{"compound": "hexagonal SrNiO₃", "space_group": "P6₃22", "method": "r2SCAN+U", "cell volume (10 atoms) [Å³]": 137.3}
{"compound": "rhombohedral Li₃Ga₂", "space_group": "R3̄m", "method": "PET-OMAD-S (machine-learned potential)", "cell volume (hexagonal axes) [Å³]": 220.0, "number of formula units Z": 3}
{"compound": "monoclinic Sn₂ZrSiGe₄", "space_group": "Pm", "method": "PBEsol", "cell volume (8 atoms) [Å³]": 213.3}
{"compound": "monoclinic CaNiScO₄", "space_group": "P2₁", "method": "r2SCAN+U", "cell volume [Å³]": 152.6, "number of atoms in the cell": 14}
{"compound": "orthorhombic Li₂LaNi", "space_group": "Cmcm", "method": "r2SCAN", "cell volume [Å³]": 328.4, "number of atoms in the cell": 16}
{"compound": "tetragonal Ti₃Si", "space_group": "P4₂/n", "method": "r2SCAN", "cell volume (32 atoms) [Å³]": 523.8}
{"compound": "tetragonal Pt₄Ag₃Sn", "space_group": "I4/mmm", "method": "MACE-MPA-0 (machine-learned potential)", "cell volume [Å³]": 270.2, "number of atoms in the cell": 16}
{"compound": "tetragonal TaRh₄In₃", "space_group": "P4/mmm", "method": "r2SCAN", "cell volume (8 atoms) [Å³]": 130.6}
{"compound": "cubic Ru₇Rh", "space_group": "Fm3̄m", "method": "PET-OMat-S (machine-learned potential)", "cell volume (Z = 4) [Å³]": 442.6}
{"compound": "cubic Ba₃PCl₃", "space_group": "Pm3̄m", "method": "PET-OMAD-S (machine-learned potential)", "cell volume [Å³]": 252.5, "number of atoms in the cell": 7}
{"compound": "tetragonal Nb₂Cr₂CN", "space_group": "P4mm", "method": "PET-OMAD-S (machine-learned potential)", "cell volume [Å³]": 66.85, "number of atoms in the cell": 6}
{"compound": "cubic Nb₄Mn₄Ni₄Al₃Ga", "space_group": "P4̄3m", "method": "PBEsol", "cell volume (16 atoms) [Å³]": 207.4}
{"compound": "cubic NaBaPbReO₆", "space_group": "F4̄3m", "method": "WC", "cell volume (Z = 4) [Å³]": 547.9}
{"compound": "orthorhombic Sr₂ZrVO₆", "space_group": "Pnma", "method": "r2SCAN+U", "cell volume [Å³]": 511.6, "number of formula units Z": 4}
{"compound": "Hg3Se2Te", "space_group": "P63mc", "method": "Stillinger-Weber (force field)", "cell volume (12 atoms) [Å³]": 359.0, "volume per atom [Å³]": 29.92}
{"compound": "tetragonal Sc₅SbTe₄", "space_group": "I4/m", "method": "PET-OMat-S (machine-learned potential)", "cell volume (Z = 2) [Å³]": 513.5}